Computed values

GaAlPSb (space group Pmc21), on the lattice of GaAlAsSb
functional: DFT-LDA
remark: doubtful: the gap is so narrow that the bands may be crossed or inverted
calculated band gap E$_{g}$: 0.0 eV

Hf2Ti4NiSb (space group Pm)
functional: r2SCAN meta-GGA
calculated band gap E$_{g}$: 0.0 eV